formula	symmetry	case	functional	work function [eV]
tetragonal Pt2AuAl	P4/mmm	(001) face, outermost layer Pt, subsurface Al	DFT-r2SCAN	5.37